Computed values

Compound; Symmetry; Case; Method; Remark; Surface energy per unit area [J/m²]
(010)-oriented Pd2CoHf6 surface; Amm2, no. 38; 6.9 Å film; BEEF-vdW; doubtful: it includes the strain energy of another functional's geometry; 1.6